La5S4Br (space group R-3m, rhombohedral) by r2SCAN+rVV10 → unit cell volume (hexagonal axes) 775.2 Å³, number of formula units Z 3
CS2 (carbon disulfide) (space group P4_2/mnm, tetragonal) by r2SCAN+rVV10 → unit cell volume (Z = 2) 157.0 Å³
LiHfCu4 (space group F-43m) by DFT-r2SCAN → unit cell volume (Z = 4) 325.7 Å³
MgHf2C (space group R-3m, rhombohedral) by DFT-r2SCAN → unit cell volume (hexagonal axes, 12 atoms) 216.2 Å³
CuAuSn (space group I4/mmm, tetragonal) by DFT (LDA) → unit cell volume (12 atoms) 208.2 Å³
InCrCN (space group P4/mmm, tetragonal) by AM05 → unit cell volume 44.56 Å³, number of atoms in the cell 4
SnPbAuI7 (space group P1, triclinic) by DFT-r2SCAN → unit cell volume 408.1 Å³, number of atoms in the cell 10
Ca2Zn2Al (space group Immm) by DFT-r2SCAN → unit cell volume 228.2 Å³, number of atoms in the cell 10
Sc2ZnAl3 (space group P6_3/mmc, hexagonal) by DFT-PBEsol → unit cell volume (Z = 2) 207.9 Å³
W3N (space group P6_322, hexagonal) by PET-MAD-S 1.6 (machine-learned potential) → unit cell volume 105.3 Å³, number of atoms in the cell 8
ZrNbP (space group Pnma) by DFT-PBEsol → unit cell volume (Z = 4) 199.5 Å³
Nb14WIr (space group Cmmm) by DFT-r2SCAN → unit cell volume 561.0 Å³, number of atoms in the cell 32